According to r²SCAN, AuCu2GeTe4 (Aem2, orthorhombic) has a unit cell volume of 877.5 Å³ and a number of formula units Z of 4.
At the r2SCAN+rVV10 level, NaBaPS4 (P21/m) shows a unit cell volume (14 atoms) of 368.5 Å³.
At the GGA-PBEsol level, Sr3Hf3Sb2P4 (P-1, triclinic) shows a unit cell volume (Z = 1) of 289.3 Å³ and a volume per atom of 24.10 Å³.
At the GGA-PBEsol level, Ni3Co (P63/mmc, hexagonal) shows a unit cell volume of 83.16 Å³, a number of atoms in the cell of 8 and a volume per atom of 10.39 Å³.
According to r²SCAN, H8Zn3P2O12 (P21/c, monoclinic) has a unit cell volume (50 atoms) of 433.0 Å³.
According to MACE-MPA-0 (machine-learned potential), Cd3Zn2O5 (R-3m) has a unit cell volume (hexagonal axes) of 364.8 Å³ and a number of formula units Z of 3.
According to GGA-PBE, MgPbGe2N4 (Cm) has a unit cell volume of 229.9 Å³, a number of atoms in the cell of 16 and a volume per atom of 14.37 Å³.
At the optB88-vdW level, Ga5P3Sb2 (R3m) shows a unit cell volume (hexagonal axes) of 742.9 Å³, a number of atoms in the cell of 30 and a volume per atom of 24.76 Å³.
According to SevenNet-l3i5 (machine-learned potential), geikielite (MgTiO3) has a unit cell volume (hexagonal axes, Z = 6) of 316.4 Å³.
According to r²SCAN, NbC (P-62m, hexagonal) has a unit cell volume of 73.28 Å³ and a number of formula units Z of 3.
At the BLYP level, KNaTe (Pnma, orthorhombic) shows a unit cell volume (Z = 4) of 438.0 Å³.
According to r2SCAN+rVV10, Rb2CdGeCl6 (Fm-3m, cubic) has a unit cell volume of 1120 Å³ and a number of atoms in the cell of 40.
According to HSE, Cd3HgSb4P4 (R3m) has a unit cell volume (hexagonal axes) of 849.0 Å³, a number of formula units Z of 3 and a volume per atom of 23.58 Å³.
According to r²SCAN, ZrSiO4 (I41/amd, tetragonal) has a unit cell volume of 261.6 Å³, a number of formula units Z of 4 and a volume per atom of 10.90 Å³.
At the HSE06+D3 level, orthorhombic LaInO3 (Pnma) shows a unit cell volume (20 atoms) of 272.8 Å³ and a volume per atom of 13.64 Å³.
At the SevenNet-0 (machine-learned potential) level, YNbO4 (P-4m2, tetragonal) shows a unit cell volume (Z = 1) of 69.98 Å³ and a volume per atom of 11.66 Å³.
At the r2SCAN+rVV10 level, NaAs2F7 (Pmmn, orthorhombic) shows a unit cell volume (Z = 2) of 273.2 Å³.
According to r2SCAN+rVV10, InSb3 (Cmcm) has a unit cell volume (Z = 4) of 467.8 Å³ and a volume per atom of 29.24 Å³.
According to HSE, CdAl7 (Fm-3m) has a unit cell volume (32 atoms) of 550.0 Å³.
According to r2SCAN+rVV10, Na2USnSe4 (P2/m, monoclinic) has a unit cell volume (8 atoms) of 210.2 Å³ and a volume per atom of 26.27 Å³.
According to MACE-MPA-0 (machine-learned potential), MgBeZnTe3 (P3m1) has a unit cell volume of 172.7 Å³ and a number of atoms in the cell of 6.
At the GGA-PBEsol level, Ga2InP2As (Pmm2, orthorhombic) shows a unit cell volume of 271.6 Å³ and a number of atoms in the cell of 12.
At the r²SCAN level, LuAuGe (P63mc) shows a unit cell volume of 120.2 Å³, a number of formula units Z of 2 and a volume per atom of 20.04 Å³.
At the PBE+U level, NaNiRhF6 (P42nm) shows a unit cell volume of 227.0 Å³, a number of atoms in the cell of 18 and a volume per atom of 12.61 Å³.
According to r²SCAN, TaMnRu2 (P4/mmm, tetragonal) has a unit cell volume (Z = 1) of 58.69 Å³.
At the rVV10 level, Pb2GeCl6 (R-3m, rhombohedral) shows a unit cell volume (hexagonal axes, 27 atoms) of 788.8 Å³.
At the r²SCAN level, SiGeO4 (C2221, orthorhombic) shows a unit cell volume of 344.9 Å³ and a number of formula units Z of 4.
According to PBEsol+D3, CsBaCl3 (P4/mbm, tetragonal) has a unit cell volume of 380.7 Å³ and a number of formula units Z of 2.
At the r2SCAN+D3(BJ) level, Ca2SrWO6 (C2/m, monoclinic) shows a unit cell volume of 277.5 Å³, a number of atoms in the cell of 20 and a volume per atom of 13.88 Å³.
According to GGA-PBEsol, TiRh2Al (P4/mmm, tetragonal) has a unit cell volume of 55.62 Å³ and a number of formula units Z of 1.
At the CHGNet 0.3.0 (machine-learned potential) level, 4H-SiC (P63mc) shows a unit cell volume (8 atoms) of 83.99 Å³.
According to r²SCAN, Ba3PbO4 (Cmmm, orthorhombic) has a unit cell volume of 325.5 Å³ and a number of formula units Z of 2.